Calculated properties

At the MACE-MPA-0 (machine-learned potential) level, MoNi3 (P4/mmm, No. 123) shows a formation energy of 0.01 eV/atom.